compound & space group & functional & result \\
\hline
SrCuAuP & P4/nmm, tetragonal & DFT-r2SCAN & unit cell volume 164.5 Å³; number of atoms in the cell 8 \\
Pd$_{4}$Ga$_{3}$Ge & R3, rhombohedral & DFT-r2SCAN & unit cell volume (hexagonal axes) 357.8 Å³; number of atoms in the cell 24 \\
MgZr$_{2}$Sn & I4/mmm, tetragonal & DFT (LDA) & unit cell volume 163.0 Å³; number of formula units Z 2 \\
Cd5ZnS4Se2 & Cm & DFT-r2SCAN & unit cell volume 610.0 Å³; number of formula units Z 2 \\
Sr2MgNiIn6 & P-3m1 & DFT-r2SCAN & unit cell volume (10 atoms) 263.6 Å³ \\
Hf$_{3}$Rh$_{3}$Ni$_{2}$B & P$\bar{6}$2m, hexagonal & MACE-MPA-0 (machine-learned potential) & unit cell volume 130.9 Å³; number of atoms in the cell 9; volume per atom 14.54 Å³ \\
In$_{3}$PAsBi & Imm2, orthorhombic & DFT-PBEsol & unit cell volume 361.6 Å³; number of atoms in the cell 12; volume per atom 30.13 Å³ \\
Au$_{3}$CuIn & Pmmn, orthorhombic & r²SCAN+SOC & unit cell volume 182.1 Å³; number of atoms in the cell 10; volume per atom 18.21 Å³ \\